crystal; symmetry; system; method; reflectance at 589 nm [%]; refractive index at 589 nm; extinction coefficient at 589 nm; refractive index at 193 nm; extinction coefficient at 193 nm
RuAg3Co2; P3m1; on the lattice of RuNi3Co2; PBEsol; 75.53; 2.349; 5.213; 1.057; 1.804
Ta7Ni; I4/mmm; -; rSCAN; 63.44; 2.745; 4.001; 1.621; 3.003
Sc2C; P-3m1; -; optB88-vdW; 37.76; 2.732; 1.905; 1.339; 1.982